Calculated properties

Zr₈N₇ [C2/m, no. 12] was studied in r2SCAN, with independent particles, where its imaginary part of the film's refractive index at 248 nm equals 1.05 and its n_film(248 nm) equals 2.27.